DFT results

When Ti2Nb3Ru5 [P4/mmm] is calculated with r²SCAN, the unit cell volume (10 atoms) is 152.0 Å³. We ran r2SCAN+rVV10 on ruthenium tetracarbonyl [Ibam] and found that its volume of the conventional unit cell (Z = 4) is 541.4 Å³. When Fe<sub>2</sub>PtMn<sub>9</sub> [P4/mmm] is calculated with LDA, the unit-cell volume (Z = 1) is 124.9 Å³ and the volume per atom is 10.41 Å³. We ran r2SCAN+D4 on tetragonal bismuth oxychloride [P4/nmm] and found that its cell volume (6 atoms) is 112.2 Å³. We ran GGA-PBE on AlC [P6<sub>3</sub>/mmc] and found that its unit cell volume (4 atoms) is 46.28 Å³ and its volume per atom is 11.57 Å³. We ran HSE on Ba<sub>2</sub>OTe [P4/nmm] and found that its unit cell volume (Z = 2) is 257.4 Å³. We ran r²SCAN on Pt2Cd2In3 [Cmc21] and found that its volume of the unit cell is 638.4 Å³ and its number of formula units Z is 4. We ran r2SCAN+rVV10 on Sc<sub>2</sub>SnSbTe<sub>2</sub> [P-4m2] and found that its unit cell volume (Z = 1) is 150.1 Å³ and its volume per atom is 25.01 Å³. When TaV2Si6 [C222] is calculated with vdW-DF3-opt2, the unit cell volume is 241.8 Å³ and the number of atoms in the cell is 18. When In<sub>3</sub>NbS<sub>4</sub> [I-43m] is calculated with r²SCAN, the cell volume V is 441.5 Å³ and the number of atoms in the cell is 16. When fluorite-type lutetium dihydride [Fm-3m] is calculated with GGA-PBEsol, the cell volume (12 atoms) is 121.9 Å³ and the volume per atom is 10.16 Å³. When GaAl<sub>3</sub>Sb<sub>4</sub> [Amm2] is calculated with GGA-PBE, the unit cell volume is 484.4 Å³ and the number of formula units Z is 2. When PtZn<sub>2</sub>Ge [P6<sub>3</sub>/mmc] is calculated with r²SCAN, the cell volume V (8 atoms) is 127.3 Å³. We ran MACE-MPA-0 (machine-learned potential) on CsUO<sub>3</sub>Br [P2<sub>1</sub>/m] and found that its unit-cell volume is 307.9 Å³ and its number of formula units Z is 2. We ran r2SCAN+rVV10 on Tl3In2Br6 [C2/m] and found that its unit cell volume (22 atoms) is 713.9 Å³. When Ta3TiCo2 [Fmm2] is calculated with GGA-PBEsol, the cell volume V (24 atoms) is 355.7 Å³. We ran r²SCAN on Y<sub>4</sub>GaSe<sub>3</sub> [I4/mmm] and found that its unit-cell volume (Z = 2) is 391.8 Å³. We ran PET-OMat-S (machine-learned potential) on CsCoS2 [Immm] (remark: doubtful: it relaxed to a cell whose proportions differ from the given one's by over 8%) and found that its volume of the conventional unit cell is 460.8 Å³, its number of atoms in the cell is 16 and its volume per atom is 28.80 Å³. When Pt2FeCo [Imm2] is calculated with GGA-PBEsol, the cell volume V is 106.2 Å³ and the number of atoms in the cell is 8. We ran MACE-MPA-0 (machine-learned potential) on SnGeO<sub>4</sub> [I-4m2] and found that its cell volume V is 151.4 Å³, its number of formula units Z is 2 and its volume per atom is 12.62 Å³. We ran SevenNet-l3i5 (machine-learned potential) on Cs2AuBr4 [I4/mmm] and found that its cell volume is 554.3 Å³ and its number of atoms in the cell is 14. We ran r²SCAN on Ba<sub>2</sub>CuPtF<sub>2</sub> [R3m] and found that its unit cell volume (hexagonal axes) is 403.9 Å³, its number of formula units Z is 3 and its volume per atom is 22.44 Å³. When PbSnTe2 [P4/mmm] is calculated with r2SCAN+rVV10, the unit cell volume is 132.0 Å³, the number of formula units Z is 1 and the volume per atom is 33.00 Å³. We ran vdW-DF2 on HfPdAuGa [F-43m] and found that its unit cell volume (Z = 4) is 303.7 Å³.